Calculated properties

Bi1 Mn4 Pd4 Sb3 (space group P-43m, No. 215) by AM05 (remark: another spin order may be lower) -> net magnetic moment per formula unit 16.25 μB
Li3Pt2Bi2 (space group I-42d) by DFT (r2SCAN) -> total spin moment 0.00 μB/formula unit
As1 Co1 Na1 (space group P4/nmm, No. 129) by DFT (r2SCAN) (remark: the magnetic order is undecided) -> magnetic moment 0.00 μB/formula unit
B6 Ta1 Ti1 V1 (space group P-6m2, No. 187) by DFT (r2SCAN) -> magnetic moment 0.00 μB per formula unit
Te4 Ti3 (space group R-3m, No. 166) by rVV10 (remark: other calculations of this phase find no net moment) -> net magnetic moment per formula unit 3.32 μB
Rh1 Te1 V1 (space group F-43m, No. 216) by DFT (r2SCAN) (remark: another spin order may be lower) -> magnetic moment per formula unit 2.00 μB
ThSc2 (space group R-3m) by DFT (r2SCAN) -> magnetic moment 0.00 μB per formula unit
K2RuCl6 (space group P-3m1) by hybrid DFT (HSE06) (remark: another spin order may be lower) -> magnetic moment 2.00 μB per formula unit
Co1 W1 (space group R-3m, No. 166) by MS0 -> magnetic moment per formula unit 1.60 μB
B1 F2 H1 (space group P41212, No. 92) by r2SCAN+D4 -> magnetic moment 0.00 μB per formula unit
Au5 Cu1 Se3 (space group P21/m, No. 11) by r2SCAN+rVV10 -> magnetic moment 0.00 μB per formula unit
Fe1 Ni2 (space group I4/mmm, No. 139) by DFT (LDA) -> net magnetic moment 3.82 μB/formula unit
As3 Co1 Cu1 Mg1 Zn2 (space group Pmm2, No. 25) by r2SCAN+rVV10 (remark: the magnetic order is undecided) -> magnetic moment 0.73 μB/formula unit
Cu1 Ra2 Zn1 (space group R3m, No. 160) by DFT (r2SCAN) -> magnetic moment 0.00 μB per formula unit
Al1 Cd1 Cr1 S4 (space group Imma, No. 74) by DFT (LDA) (remark: another spin order may be lower) -> total magnetic moment 3.00 μB per formula unit
Lu4O5S (space group P-3m1) by DFT-PBE -> magnetic moment 0.00 μB/formula unit
Mn2GaC MAX phase (space group P63/mmc, No. 194) by DFT-PBEsol (remark: other calculations of this phase find no net moment) -> net magnetic moment 3.26 μB/formula unit
barium nickel tungstate (Ba2NiWO6) (space group Fm-3m, No. 225) by LAK (remark: in its own antiferromagnetic order) -> magnetic moment 0.00 μB per formula unit
TiBi2FeO6 (space group R-3) by DFT-PBEsol (remark: another spin order may be lower) -> magnetic moment per formula unit 4.0 μB
Mo3 Ni2 O8 (space group P63mc, No. 186) by LAK -> magnetic moment 4.00 μB/formula unit
Ge1 O3 W1 (space group C2/m, No. 12) by r2SCAN+rVV10 -> total spin moment 0.00 μB/formula unit
Mn1 Mo1 Ti2 (space group Fm-3m, No. 225) by DFT-PBEsol -> total magnetic moment per formula unit 0.00 μB
C12H14MnN4O14 (space group P-1, No. 2) by r2SCAN+U+rVV10 -> total magnetic moment 5.00 μB/formula unit
Co6 Lu1 Na1 O8 (space group R-3, No. 148) by PBE+U -> net magnetic moment 0.00 μB/formula unit
VCu (space group P4/mmm) by DFT (r2SCAN) -> net magnetic moment 0.00 μB per formula unit
Ge1 O4 V1 (space group Cc, No. 9) by r2SCAN+U (remark: the magnetic order is undecided) -> magnetic moment 1.00 μB/formula unit
MnCd2Al (space group Fm-3m) by PBE+SOC (remark: another spin order may be lower) -> net moment 3.55 μB per formula unit
Cd8ZnBe7O16 (space group I-4) by r2SCANh -> magnetic moment 0.00 μB per formula unit
Cu4 Ru4 Tb1 Y1 Zr2 (space group P3m1, No. 156) by DFT-PBEsol (remark: another spin order may be lower) -> magnetic moment per formula unit 5.82 μB
C20H28CuN10O8 (space group P-1, No. 2) by r2SCAN+rVV10 -> total magnetic moment 1.00 μB per formula unit
Br4 Pb1 Sn1 (space group Pmn21, No. 31) by optB86b-vdW -> magnetic moment per formula unit 0.00 μB
bilayer Ruddlesden–Popper La327 (space group Cmcm, No. 63) by DFT (r2SCAN) -> total spin moment per formula unit 0.00 μB